Simulation summary

With r2SCAN+U, we obtain for LuWO4 [P2/c] a net magnetization of 0.0 Bohr magnetons per atom.

Calculations on CrN [P-6m2] (on the lattice of MoN) with LDA yield a net magnetization of 0.0 Bohr magnetons per atom.

With r2SCAN+U, we obtain for CsBaTiF6 [Imma] a net magnetization of 0.1 Bohr magnetons per atom.

With LDA, we obtain for MnPtSe3S [Pm] a net magnetization of 0.5 Bohr magnetons per atom.

With r2SCAN+U, we obtain for CoHf2O5 [Cmc21] (remark: the magnetic order is undecided) a net magnetization of 0.1 Bohr magnetons per atom.

With r2SCAN+U, we obtain for AgFeF4 [Pmna] a net magnetization of 0.0 Bohr magnetons per atom.

With r2SCAN+rVV10, we obtain for Cs2Tl2Sb [C2/c] a net magnetization of 0.0 Bohr magnetons per atom.

Calculations on Ta3ReRu [P4/mmm] with r²SCAN yield a net magnetization of 0.1 Bohr magnetons per atom.

With r²SCAN, we obtain for Na6TeO6 [R-3] a net magnetization of 0.0 Bohr magnetons per atom.

Calculations on Eu2NiPdGa4 [Amm2] with r²SCAN yield a net magnetization of 1.8 Bohr magnetons per atom.

Calculations on Ba3Cr2O6 [R-3c] with r2SCAN+U yield a net magnetization of 0.0 Bohr magnetons per atom.

With r²SCAN, we obtain for NiPtZn [Cm] a net magnetization of 0.2 Bohr magnetons per atom.

With PBEsol+SOC, we obtain for Ni2CuAgC8N8 [Amm2] (remark: doubtful: the run may have ended in a false, metastable or unconverged electronic or spin state) a net magnetization of 0.0 Bohr magnetons per atom.

Calculations on ZrVF6 [Fm-3m] with r²SCAN yield a net magnetization of 0.0 Bohr magnetons per atom.

With r2SCAN+rVV10, we obtain for Fe3GeO4 [I-42m] (remark: not the ground state) a net magnetization of 1.5 Bohr magnetons per atom.

Calculations on Ni6VO8 [Fm-3m] with r2SCAN+U (remark: the magnetic order is undecided) yield a net magnetization of 0.1 Bohr magnetons per atom.

Calculations on FeNiAg2 [P4mm] (on the lattice of FeNiCu2) with PBEsol+SOC yield a net magnetization of 0.7 Bohr magnetons per atom.

With r²SCAN, we obtain for MnNiIrGa [I-4m2] a net magnetization of 0.0 Bohr magnetons per atom.

With r2SCAN+rVV10, we obtain for MoGeO2 [C2/m] (on the lattice of MoSnO2) a net magnetization of 0.0 Bohr magnetons per atom.

With TM, we obtain for NiO [R-3m] (+0.75% uniaxial strain along [1-100]) a net magnetization of 0.0 Bohr magnetons per atom.

With r²SCAN, we obtain for MoNi2Cu [Fm-3m] a net magnetization of 0.0 Bohr magnetons per atom.

Calculations on CsCuHfSe3 [Cmcm] with r2SCAN+rVV10 yield a net magnetization of 0.0 Bohr magnetons per atom.

With LDA (VWN), we obtain for ordered EuGa0.5Al0.5 [R3m] a net magnetization of 3.7 Bohr magnetons per atom.

Calculations on CsNpAgS3 [Cmcm] (+2.4% biaxial strain in the (001) plane) with r²SCAN yield a net magnetization of 0.5 Bohr magnetons per atom.

With r²SCAN, we obtain for Fe2PtAl3 [P4/mmm] a net magnetization of 0.0 Bohr magnetons per atom.

Calculations on CaFe2As2 [I4/mmm] with r²SCAN yield a net magnetization of 0.0 Bohr magnetons per atom.

With r²SCAN, we obtain for CsRb3Os2O8 [P-3m1] a net magnetization of 0.0 Bohr magnetons per atom.

With r²SCAN, we obtain for Mn2GaCr3S8 [R-3m] a net magnetization of 0.0 Bohr magnetons per atom.

With r²SCAN, we obtain for Fe3Co2Pt [P-3m1] a net magnetization of 2.3 Bohr magnetons per atom.

With r2SCAN+rVV10, we obtain for Ag2ZnPtS4 [P2/c] a net magnetization of 0.0 Bohr magnetons per atom.

With r²SCAN, we obtain for ordered TiSb0.5P0.5 [P63/mmc] a net magnetization of 0.0 Bohr magnetons per atom.

Calculations on Rb3Ac3PaSe8 [R-3m] with r2SCAN+rVV10 yield a net magnetization of 0.1 Bohr magnetons per atom.